Simulation summary

crystal; symmetry; case; method; remark; result
La3SnTe2; #15; -; r²SCAN+rVV10; -; "elastic shear modulus 30.6 GPa; Young's modulus 77.7 GPa; Poisson's ratio σ 0.27; mass density 6.34 g cm⁻³; inverse volume compressibility 55.9 GPa; universal elastic anisotropy (A_U) 2.3"
theta-Fe4Al13; #12; -; PBE; -; formation energy -0.32 eV per atom
I4/mmm MoSi2(001) on Pnma Ca3SiO(001); -; -; r²SCAN+rVV10 with HSE06 band edges; this method failed a lab check: a barrier's change between two metals on one substrate; "n-type SBH 0.849 eV; p-type SBH -0.296 eV"
LaNiGeSi; Cmcm; -; r2SCAN; -; "mean Bader effective charge Q_B of La 1.49 e; mean Bader effective charge Q_B of Ni -0.69 e; mean Bader effective charge Q_B of Ge -0.76 e; mean Bader effective charge Q_B of Si -0.04 e"
half-Heusler MgCuSb; #216; -; r2SCAN; -; "shortest Cu–Sb distance 2.68 Å; shortest Mg–Cu distance 2.68 Å"
MnSc2O4; Fd-3m; (100) surface; r²SCAN+U; -; surface ionization energy 4.59 eV
CrNi2Rh3; #65; -; r2SCAN; -; net magnetic moment μ 0.09 μB per atom
titanite-type CaSi2O5; #15; -; r2SCAN; -; "√⟨u_a²⟩ of Ca at 298 K 0.083 Å; square root of the b-axis mean-square displacement of Ca at 298 K 0.060 Å; Ca c-axis RMS displacement at 298 K 0.092 Å; √⟨u_a²⟩ of Si at 298 K 0.057 Å; square root of the b-axis mean-square displacement of Si at 298 K 0.053 Å; Si c-axis RMS displacement at 298 K 0.053 Å"